Simulation summary

When Co2Pd2Ni (I4mm) is calculated with LDA, the cell volume V is 117.9 Å³ and the number of atoms in the cell is 10.